Calculated properties

With r2SCAN+U, we obtain for FeSnF$_{6}$(110) surface (P$\bar{1}$) (top layer F, then 2 F, from the bulk band edges) a VBM depth below vacuum of 7.05 eV. Calculations on the (001) surface of SrLaBi2S6 (P21/c) (ending in Bi (out of BiS) over S, S (out of BiS) and Sr, from the bulk band edges) with hybrid DFT (HSE06) yield a VBM depth below vacuum of 4.25 eV. Calculations on HgInPSe(11$\bar{2}$0) surface (R3m) (top layer HgInPSe, then HgInPSe, from the bulk band edges) with r2SCAN+rVV10 yield a VBM depth below vacuum of 5.39 eV. With DFT (r2SCAN), we obtain for SrMg$_{2}$P$_{2}$(0001) surface (P$\bar{3}$m1) (top layer Mg, then P, from the bulk band edges) a VBM depth below vacuum of 3.99 eV. With DFT (r2SCAN), we obtain for NaZnSb(100) surface (Pnma) a VBM depth below vacuum of 2.57 eV. With hybrid DFT (HSE06), we obtain for CuIn$_{2}$PSe$_{2}$(001) surface (I$\bar{4}$m2) (top layer half a plane of Cu, then Se, from the bulk band edges) a VBM depth below vacuum of 5.44 eV. Calculations on a sheet of Mo2SSeTe2 (C2/m) (2 layers) with r2SCAN+D3(BJ) yield a VBM depth below vacuum of 4.08 eV. Calculations on ZnSb$_{2}$F$_{12}$(001) surface (P$\bar{1}$) (top layer F, then F, F and Sb, from the bulk band edges) with r2SCAN+rVV10 yield a VBM depth below vacuum of 11.20 eV. Calculations on BaSr$_{3}$Ti$_{4}$O$_{12}$(100) surface (P4/mmm) (top layer Ti$_{4}$O$_{8}$, then BaSr$_{3}$O$_{4}$, from the bulk band edges) with DFT (r2SCAN) yield a VBM depth below vacuum of 6.71 eV. Calculations on In$_{2}$GeS(110) surface (I$\bar{4}$2d) with r2SCAN+rVV10 yield a VBM depth below vacuum of 5.02 eV. Calculations on the (001) surface of FeSnF4 (P-1) (ending in Sn over 2 F, from the bulk band edges) with r2SCAN+U yield a VBM depth below vacuum of 4.98 eV. With hybrid DFT (HSE06), we obtain for HgCdO$_{2}$(01$\bar{1}$2) surface (R$\bar{3}$m) (top layer O, then HgCd, from the bulk band edges) a VBM depth below vacuum of 6.27 eV. Calculations on the (100) surface of NaPTeO5 (P-1) (ending in TeO2 over O, from the bulk band edges) with hybrid DFT (HSE06) yield a VBM depth below vacuum of 6.99 eV. With r2SCAN+U, we obtain for orthorhombic Ni$_{3}$(AsO$_{4}$)$_{2}$(131) surface a VBM depth below vacuum of 6.93 eV. Calculations on GaTaF$_{6}$(110) surface (Fm$\bar{3}$m) (top layer 2 F, then GaTaF$_{2}$, from the bulk band edges) with DFT (r2SCAN) yield a VBM depth below vacuum of 8.10 eV. With hybrid DFT (HSE06), we obtain for cryolite-type Na$_{3}$AlH$_{6}$(001) surface (top layer H, then H and NaAl, from the bulk band edges) a VBM depth below vacuum of 5.30 eV.